First-principles data

Crystal & Symmetry & Theory & Unit cell volume (8 atoms) [Å³] \\
\hline
Al$_{3}$Cu$_{3}$Rh$_{2}$ & P$\bar{6}$2m & revTPSS & 107.6 \\